Q: What does hybrid DFT (HSE06) give for tetragonal Mg₄Sc₃TiRh₄Pt₄ (No. 111)?
A: The volume of the conventional unit cell is 251.6 Å³, the number of formula units Z is 1 and the volume per atom is 15.72 Å³.